1T-VCl2 was studied in vdW-DF3-opt2, where its enthalpy of formation equals -1.37 eV per atom. In the lab, it shows a formation enthalpy of -110 kcal/mol (CdI2 type, 298 K).
the Ni5Ge3(010) surface (C2/c, #15) (non-spin-polarized) was studied in r²SCAN, where its specific surface energy equals 1.62 J/m^2.
MnNiGa (I4mm, #107) was studied in r²SCAN, where its G equals 35 GPa and its elastic modulus (E) equals 97 GPa.
Within r²SCAN, alpha-Y2Si2O7 is found to have an O rms displacement from equilibrium along a, ⟨u_a²⟩^(1/2), at 298 K of 0.086 Å, a square root of the b-axis mean-square displacement of O at 298 K of 0.083 Å and a root mean square atomic displacement (O, ∥ c, 298 K) of 0.087 Å.
Within r2SCAN+rVV10, tetragonal TlInTe2 (I4/mcm, #140) is found to have an EFG tensor eigenvalue Vzz for Tl of 2.53 ×10²¹ V/m², a quadrupole asymmetry parameter for thallium of 0.00, an EFG tensor eigenvalue Vzz for In of -1.54 ×10²¹ V/m², a quadrupole asymmetry parameter for indium of 0.00, an unsigned quadrupole coupling constant (QCC) of In of 28.7 MHz and a highest ν_NQR(In) of 4.78 MHz.
Within a learned potential, on slabs that it relaxed and DFT didn't, Na2ZnSn2As4 (P-4m2, #115) is found to have an area-weighted surface energy of the Wulff shape (MLIP-relaxed slabs, no DFT relaxation) of 0.46 J/m^2, a percentage area of the dominant form in the equilibrium habit, from slabs optimised with a machine-learned interatomic potential and not DFT of 44 %, a flatness of the Wulff polyhedron based on surface slabs relaxed only with a machine-learned force field of 1.76, an equilibrium crystal shape (ECS) elongation from MLFF-relaxed slabs without DFT relaxation of 1 and an ECS sphericity from MLFF-relaxed slabs without DFT relaxation of 0.87.
Interstitial fluorine (F_i) in SrTaF7 (P21/m, #11) was studied in r2SCAN with HSE06 band edges, where its charge-state transition level (1−/0) referenced to the VBM equals 3.16 eV and its charge-state transition level (1−/0) under the CBM equals 4.69 eV.
the MoCoP(210) surface (Pnma, #62) was studied in r²SCAN, where its specific surface energy equals 2.04 J/m^2.
NaCrSeS (R3m, #160) was studied in r²SCAN, where its root mean square atomic displacement (Na, ∥ c, 298 K) equals 0.117 Å, its √⟨u_⊥c²⟩ of Na at 298 K equals 0.126 Å, its root mean square atomic displacement (Cr, ∥ c, 298 K) equals 0.085 Å, its √⟨u_⊥c²⟩ of Cr at 298 K equals 0.073 Å, its root mean square atomic displacement (Se, ∥ c, 298 K) equals 0.086 Å and its √⟨u_⊥c²⟩ of Se at 298 K equals 0.081 Å.
the KTa0.25Nb0.75O3/AgTaO3 interface, pseudomorphic on KTa0.25Nb0.75O3(001) was studied in a dielectric-dependent hybrid + spin-orbit coupling (remark: this method failed a lab check: barrier for electrons), where its Ec(AgTaO3) - Ec(KTa0.25Nb0.75O3) equals 0.756 eV.
Within r2SCAN+rVV10, a-La0.71Zr0.29O0.98N0.44 (remark: a learned potential made the glass) is found to have a mass density ρm of 5.988 g/cm³, an elastic modulus (E) of 76.472 GPa, an average cation CN of 5.850, a mean nearest-neighbour bond distance of 2.383 Å and an energy of formation of -2.966 eV per atom.
Sr4NBiO (I4mm) was studied in r²SCAN (remark: doubtful), where its ⟨ε∞⟩ equals 7.962 and its orientationally averaged refractive index in the long-wavelength limit equals 2.822.